Ag2BiNi2V2O8(AsO4) in Cc, No. 9 by r2SCAN+U → mass per unit volume 5.95 g cm⁻³, energy above the lowest-energy combination of other phases 18 meV per atom